With r2SCAN+D3(BJ)-ATM, we obtain for Au2In2SeS3 (space group C2) a unit-cell volume of 396.0 Å³ and a number of formula units Z of 2.
With MACE-MPA-0 (machine-learned potential), we obtain for In3GaSb4 (space group Cm) a cell volume of 550.9 Å³ and a number of formula units Z of 2.
With DFT (PBE), we obtain for tetragonal dimolybdenum nitride a unit-cell volume (Z = 4) of 145.3 Å³.
With r2SCAN meta-GGA, we obtain for ZnMo2O5 (space group P3m1) a volume of the unit cell of 704.0 Å³ and a number of atoms in the cell of 64.
Calculations on VSi2C3 (space group P3m1, No. 156) with MS1 yield a cell volume (Z = 1) of 65.37 Å³ and a volume per atom of 10.90 Å³.
Calculations on ordered Sr0.25Ca0.75O (space group C2/m, No. 12) with r2SCAN meta-GGA yield a unit cell volume (16 atoms) of 234.1 Å³ and a volume per atom of 14.63 Å³.
Calculations on Co3Ga2Ge2 (space group Immm, No. 71) with DFT (PBEsol) yield a unit cell volume of 179.5 Å³ and a number of atoms in the cell of 14.
Calculations on stannite copper zinc germanium selenide with DFT (PBEsol) yield a unit cell volume of 343.4 Å³ and a number of atoms in the cell of 16.
With r2SCAN+SOC, we obtain for RuIn2 (space group P4/mmm, No. 123) a cell volume V of 63.13 Å³ and a number of atoms in the cell of 3.
Calculations on Nb3Mn4B7 (space group Cmcm) with r2SCAN meta-GGA yield a unit cell volume of 538.2 Å³ and a number of atoms in the cell of 56.
Calculations on GeSnO2 (space group Cmc21, No. 36) with rVV10 yield a unit cell volume of 273.2 Å³ and a number of formula units Z of 4.
With r2SCAN meta-GGA, we obtain for Ga3BP4 (space group Amm2) a volume of the unit cell of 303.2 Å³ and a number of formula units Z of 2.